the Bethe-Salpeter equation for an X-ray absorption spectrum (on r2SCAN's bands) run on F5 H2 N1 O1 (Pm, monoclinic) finished: N K-edge XANES first-peak cross section (BSE) = 17.281 Mb